Compound; System; Functional; Remark; Impurity segregation energy (interface minus bulk GaN) [eV]
C impurity on the N site at the Pt(001)/GaN(0001) interface; impurity sheet density 1.42×10¹⁴ cm⁻²; r2SCAN meta-GGA; "the reference site may not be converged; an idealized interface; this method failed its lab check on Si and Ge"; -0.72